When orthorhombic CKN [#59] (gap: G0W0) is calculated with the Bethe-Salpeter equation (on r2SCAN's bands), the Bethe-Salpeter binding energy Eb of the first singlet exciton is 3.410 eV, the first bright exciton energy above S1 is 0.000 meV, the E(first non-dark singlet) − E(S1) is 0.000 meV, the total oscillator strength f_tot of the first bright exciton is 0.55 per nm³, the oscillator strength of the first bright exciton along its strongest polarization direction is 1.6 per nm³ and the E(S1) − E(T1) is 1369.0 meV. We ran r2SCAN+rVV10 on the (111) surface plane of vacancy-ordered double perovskite Br6Cs2Zr [#225] (against: CdTe) and found that its surface ionization potential (semilocal DFT) is 6.50 eV and its surface χ (semilocal DFT) is 3.42 eV. We ran DFT (PBE) on O4PrTa [#15] (remark: 4f levels left out) and found that its computed smallest direct gap is 4.29 eV. When ZnZr3 [#221] is calculated with DFT (r2SCAN), the magnetic moment is 0.00 μB per atom. We ran DFT (PBE) on Nb2AlC MAX phase [P63/mmc] and found that its enthalpy of formation is -0.60 eV/atom. We ran DFT (PBE) on AlOs5Zr3 [#166] and found that its enthalpy of formation is -0.43 eV/atom. When ordered Cd0.25Hg0.75Se [#215] ((001) in-plane biaxial strain of -1%) is calculated with DFT (PBEsol), the minimum optical phonon frequency ω_min at the Γ point (imaginary modes negative) is 15.57 1/cm. We ran PET-MAD-S 1.6 (machine-learned potential) on AlO4P [#82] (at 8 gigapascals) and found that its mean phonon thermal conductivity κph at a temperature of 300 K is 14.01 W/mK, its lattice contribution to the thermal conductivity normal to the c axis at 300 K is 13.65 W/mK, its lattice thermal conductivity in the c direction at 300 K is 14.71 W/mK and its mean phonon thermal conductivity κph at 300 K, excluding phonon-isotope scattering is 14.02 W/mK. We ran DFT (r2SCAN) on Ba2CuNbO6 [#225] and found that its magnetic moment is 0.00 μB per atom. When Co2LiSi2 [#139] is calculated with DFT (r2SCAN), the magnetic moment is 0.00 μB per atom. We ran DFT (r2SCAN) on B2BaO6Zr [#148] (temperature: 300) and found that its r2SCAN Boltzmann-transport lattice thermal conductivity κl along the best-conducting direction at 300 K is 2.54 W/mK, its smallest principal value of the lattice thermal conductivity tensor at 300 K from the Boltzmann transport equation with r²SCAN is 1.24 W/mK, its lattice thermal conductivity anisotropy ratio κ_max/κ_min at 300 K (BTE, r2SCAN) is 2.05, its κL (avg., isotopically pure, 300 K, r2SCAN-BTE) is 2.14 W/mK and its average phonon linewidth-to-frequency ratio at 300 K from the Boltzmann transport equation with r2SCAN is 5.3 %. We ran DFT (r2SCAN) on the (0001) surface plane of BaPt3 [#166] and found that its vacuum work function is 1.56 eV.